{"formula": "TaNbGe2As2", "sg": "#99", "xc": "r²SCAN", "volume-normalised absorption cross-section of a small spherical particle in water over 400–700 nm [μm²/μm³]": 6.5, "volume-normalised absorption cross-section of a small spherical particle in water over 700–1350 nm [μm²/μm³]": 3.3}
{"formula": "Ca2YGa8", "sg": "#71", "xc": "r²SCAN", "volume-normalised absorption cross-section of a small spherical particle in water over 400–700 nm [μm²/μm³]": 13, "volume-normalised absorption cross-section of a small spherical particle in water over 700–1350 nm [μm²/μm³]": 5.7}
{"formula": "ordered Zr0.5Ti1.5As", "sg": "#107", "xc": "r²SCAN", "volume-normalised absorption cross-section of a small spherical particle in water over 400–700 nm [μm²/μm³]": 17, "volume-normalised absorption cross-section of a small spherical particle in water over 700–1350 nm [μm²/μm³]": 5.1}
{"formula": "ordered Ta5Se0.5S1.5", "sg": "#99", "xc": "r2SCAN+rVV10", "volume-normalised absorption cross-section of a small spherical particle in water over 400–700 nm [μm²/μm³]": 15, "volume-normalised absorption cross-section of a small spherical particle in water over 700–1350 nm [μm²/μm³]": 5.1}
{"formula": "cubic CdMn7O12", "xc": "r2SCAN+U", "volume-normalised absorption cross-section of a small spherical particle in water over 400–700 nm [μm²/μm³]": 11, "volume-normalised absorption cross-section of a small spherical particle in water over 700–1350 nm [μm²/μm³]": 18}
{"formula": "Nb6AlTe", "sg": "#200", "xc": "r²SCAN", "volume-normalised absorption cross-section of a small spherical particle in water over 400–700 nm [μm²/μm³]": 10, "volume-normalised absorption cross-section of a small spherical particle in water over 700–1350 nm [μm²/μm³]": 3.6}
{"formula": "Sc2Zn15In2", "sg": "#166", "xc": "r²SCAN", "volume-normalised absorption cross-section of a small spherical particle in water over 400–700 nm [μm²/μm³]": 7.3, "volume-normalised absorption cross-section of a small spherical particle in water over 700–1350 nm [μm²/μm³]": 3.4}
{"formula": "SrCaCu2Sb2", "sg": "#164", "xc": "r²SCAN", "volume-normalised absorption cross-section of a small spherical particle in water over 400–700 nm [μm²/μm³]": 13, "volume-normalised absorption cross-section of a small spherical particle in water over 700–1350 nm [μm²/μm³]": 0.41}
{"formula": "PdBiSb", "sg": "#11", "xc": "r2SCAN+rVV10", "volume-normalised absorption cross-section of a small spherical particle in water over 400–700 nm [μm²/μm³]": 14, "volume-normalised absorption cross-section of a small spherical particle in water over 700–1350 nm [μm²/μm³]": 4.2}
{"formula": "CrMnPtGa", "sg": "#216", "xc": "r²SCAN", "volume-normalised absorption cross-section of a small spherical particle in water over 400–700 nm [μm²/μm³]": 13, "volume-normalised absorption cross-section of a small spherical particle in water over 700–1350 nm [μm²/μm³]": 9.0}
{"formula": "CaLa2Ru6P6", "sg": "Immm", "xc": "r²SCAN", "volume-normalised absorption cross-section of a small spherical particle in water over 400–700 nm [μm²/μm³]": 16, "volume-normalised absorption cross-section of a small spherical particle in water over 700–1350 nm [μm²/μm³]": 7.2}
{"formula": "Rh2AuGa2", "sg": "#127", "xc": "r²SCAN", "volume-normalised absorption cross-section of a small spherical particle in water over 400–700 nm [μm²/μm³]": 22, "volume-normalised absorption cross-section of a small spherical particle in water over 700–1350 nm [μm²/μm³]": 6.3}
{"formula": "Ba4PdAu2", "sg": "#12", "xc": "r²SCAN", "volume-normalised absorption cross-section of a small spherical particle in water over 400–700 nm [μm²/μm³]": 38, "volume-normalised absorption cross-section of a small spherical particle in water over 700–1350 nm [μm²/μm³]": 9.1}
{"formula": "V2Co2Ir2ZnAl", "sg": "#115", "xc": "r²SCAN", "volume-normalised absorption cross-section of a small spherical particle in water over 400–700 nm [μm²/μm³]": 8.1, "volume-normalised absorption cross-section of a small spherical particle in water over 700–1350 nm [μm²/μm³]": 3.1}
{"formula": "Rh2SnP", "sg": "#14", "xc": "r²SCAN", "volume-normalised absorption cross-section of a small spherical particle in water over 400–700 nm [μm²/μm³]": 11, "volume-normalised absorption cross-section of a small spherical particle in water over 700–1350 nm [μm²/μm³]": 3.1}
{"formula": "Sr6As3O2", "sg": "I4/mmm", "xc": "r2SCAN+rVV10", "volume-normalised absorption cross-section of a small spherical particle in water over 400–700 nm [μm²/μm³]": 2.7, "volume-normalised absorption cross-section of a small spherical particle in water over 700–1350 nm [μm²/μm³]": 8.3}
{"formula": "YSc2Ga4", "sg": "#71", "xc": "r²SCAN", "volume-normalised absorption cross-section of a small spherical particle in water over 400–700 nm [μm²/μm³]": 19, "volume-normalised absorption cross-section of a small spherical particle in water over 700–1350 nm [μm²/μm³]": 5.6}
{"formula": "Mg3PtAu2Ga3", "sg": "#189", "xc": "r²SCAN", "volume-normalised absorption cross-section of a small spherical particle in water over 400–700 nm [μm²/μm³]": 18, "volume-normalised absorption cross-section of a small spherical particle in water over 700–1350 nm [μm²/μm³]": 3.0}
{"formula": "Nb14IrGa", "sg": "Cmmm", "xc": "r²SCAN", "volume-normalised absorption cross-section of a small spherical particle in water over 400–700 nm [μm²/μm³]": 12, "volume-normalised absorption cross-section of a small spherical particle in water over 700–1350 nm [μm²/μm³]": 3.3}
{"formula": "Mo2RhB2", "sg": "#71", "xc": "r²SCAN", "volume-normalised absorption cross-section of a small spherical particle in water over 400–700 nm [μm²/μm³]": 11, "volume-normalised absorption cross-section of a small spherical particle in water over 700–1350 nm [μm²/μm³]": 3.2}
{"formula": "Zr2RuZn3", "sg": "R-3m", "xc": "r²SCAN", "volume-normalised absorption cross-section of a small spherical particle in water over 400–700 nm [μm²/μm³]": 15, "volume-normalised absorption cross-section of a small spherical particle in water over 700–1350 nm [μm²/μm³]": 5.0}
{"formula": "V2MoSn", "sg": "#123", "xc": "r²SCAN", "volume-normalised absorption cross-section of a small spherical particle in water over 400–700 nm [μm²/μm³]": 8.8, "volume-normalised absorption cross-section of a small spherical particle in water over 700–1350 nm [μm²/μm³]": 3.9}
{"formula": "Y3PtAg2", "sg": "#164", "xc": "r²SCAN", "volume-normalised absorption cross-section of a small spherical particle in water over 400–700 nm [μm²/μm³]": 33, "volume-normalised absorption cross-section of a small spherical particle in water over 700–1350 nm [μm²/μm³]": 5.9}
{"formula": "TaPtS5", "sg": "#63", "xc": "r2SCAN+rVV10", "volume-normalised absorption cross-section of a small spherical particle in water over 400–700 nm [μm²/μm³]": 11, "volume-normalised absorption cross-section of a small spherical particle in water over 700–1350 nm [μm²/μm³]": 6.0}
{"formula": "Ba4PtAu2", "sg": "#12", "xc": "r²SCAN", "volume-normalised absorption cross-section of a small spherical particle in water over 400–700 nm [μm²/μm³]": 34, "volume-normalised absorption cross-section of a small spherical particle in water over 700–1350 nm [μm²/μm³]": 9.6}
{"formula": "Sc3Au2Ga4", "sg": "C2/m", "xc": "r²SCAN", "volume-normalised absorption cross-section of a small spherical particle in water over 400–700 nm [μm²/μm³]": 14, "volume-normalised absorption cross-section of a small spherical particle in water over 700–1350 nm [μm²/μm³]": 4.4}
{"formula": "Sr4Cu3Au", "sg": "#25", "xc": "r²SCAN", "volume-normalised absorption cross-section of a small spherical particle in water over 400–700 nm [μm²/μm³]": 36, "volume-normalised absorption cross-section of a small spherical particle in water over 700–1350 nm [μm²/μm³]": 8.0}
{"formula": "Pd9Cu2Zn", "sg": "#123", "xc": "r²SCAN", "volume-normalised absorption cross-section of a small spherical particle in water over 400–700 nm [μm²/μm³]": 17, "volume-normalised absorption cross-section of a small spherical particle in water over 700–1350 nm [μm²/μm³]": 3.7}
{"formula": "TiV", "sg": "P4/nmm", "xc": "r²SCAN", "volume-normalised absorption cross-section of a small spherical particle in water over 400–700 nm [μm²/μm³]": 12, "volume-normalised absorption cross-section of a small spherical particle in water over 700–1350 nm [μm²/μm³]": 6.5}
{"formula": "UNiRuPt", "sg": "#47", "xc": "r²SCAN", "volume-normalised absorption cross-section of a small spherical particle in water over 400–700 nm [μm²/μm³]": 7.0, "volume-normalised absorption cross-section of a small spherical particle in water over 700–1350 nm [μm²/μm³]": 3.4}
{"formula": "WNi4Pt", "sg": "#216", "xc": "r²SCAN", "volume-normalised absorption cross-section of a small spherical particle in water over 400–700 nm [μm²/μm³]": 11, "volume-normalised absorption cross-section of a small spherical particle in water over 700–1350 nm [μm²/μm³]": 2.8}
{"formula": "Mg3Pt3CuZn2", "sg": "#189", "xc": "r²SCAN", "volume-normalised absorption cross-section of a small spherical particle in water over 400–700 nm [μm²/μm³]": 19, "volume-normalised absorption cross-section of a small spherical particle in water over 700–1350 nm [μm²/μm³]": 5.3}